{"compound": "CuRu2O6", "space_group": "P42/mnm", "method": "r²SCAN", "energy above the convex hull [meV per atom]": 0.0, "cohesive energy Ec [eV per atom]": 4.73, "D(EF) [per eV per atom]": 0.19, "bare electronic specific heat coefficient γ [mJ/(mol K²)]": 4.14, "crystallographic density Dx [g cm⁻³]": 6.43}
{"compound": "tetragonal Ti₄IrAg", "space_group": "P4/mmm, no. 123", "method": "r²SCAN", "energy above the convex hull [meV per atom]": 30, "cohesive energy Ec [eV per atom]": 5.19, "D(EF) [per eV per atom]": 0.51, "bare electronic specific heat coefficient γ [mJ/(mol K²)]": 7.20, "crystallographic density Dx [g cm⁻³]": 8.35, "formation enthalpy with spin-orbit coupling [eV per atom]": -0.397}